Calculated properties

Mg56Si7CN48 in F222 / DFT-r2SCAN / volume of the conventional unit cell (448 atoms) 5018 Å³
intermetallic Li₂SrGa₂ in I4/mmm / DFT-PBEsol / volume of the conventional unit cell 213.5 Å³ / number of atoms in the cell 10
Co₂AgSeCl₃ in R3̄m / DFT-r2SCAN / unit cell volume (hexagonal axes) 900.5 Å³ / number of formula units Z 6
cesium manganese hafnium oxide Cs₆MnHfO₆ in P2₁ / r2SCAN+U / volume of the unit cell 701.1 Å³ / number of formula units Z 2
barium magnesium oxide BaMgO₂ in P3₁21 / WC / cell volume V 203.7 Å³ / number of formula units Z 3
1T-titanium(IV) selenide / DFT (LDA) / volume of the unit cell (Z = 1) 60.29 Å³
Co₆BPb₂ in Fm3̄m / DFT-r2SCAN / conventional cell volume 477.2 Å³ / number of atoms in the cell 36
La3O4 in P-3m1 / DFT-r2SCAN / cell volume 135.9 Å³ / number of atoms in the cell 7